formula	symmetry	system	functional	surface ionization energy [eV]
Rb2Se2O7	C2/c, monoclinic	(100) slab	r2SCAN	7.18
Cu2FeAlO4 (copper iron aluminum oxide)	P-3m1, trigonal	(10-10) slab, film thickness 7.3 Å	r2SCAN+rVV10	4.90
InGeTe	R-3m	(0001) surface	r2SCAN+rVV10	5.35
alpha-B	R-3m	(0001) surface, ending in B over B and B, from the bulk band edges	r2SCAN	5.84
hexagonal GST-147	-	(0001) slab, outermost layer Te, subsurface Sb, Te and Ge, from the bulk band edges	r2SCAN+rVV10	4.56
InAlN2 (indium aluminum nitride)	Pna21, orthorhombic	(010) slab, film thickness 16.6 Å	r2SCAN	5.72
Cu(NO3)2	Cmc21	(010) surface	r2SCAN+U	7.87
tin sesquioxide	C2/m, monoclinic	(20-1) slab, outermost layer Sn, subsurface O, from the bulk band edges	r2SCAN+rVV10	5.28
CdIn4As4Se	R3m	(01-120) surface, ending in CdIn4As4Se over CdIn4As4Se, from the bulk band edges	r2SCAN+rVV10	5.06
Ca2VN3 (calcium vanadium nitride)	C2/c, monoclinic	(10-1) slab, outermost layer CaV, subsurface CaN2, from the bulk band edges	r2SCAN	3.30
Cs2BeGeTe4	Fddd, orthorhombic	(001) slab	r2SCAN+rVV10	4.34
Ba4CoNbO8 (barium cobalt niobium oxide)	Cmmm, orthorhombic	(110) slab, outermost layer half a layer of Co, subsurface BaO, from the bulk band edges	r2SCAN+U	3.98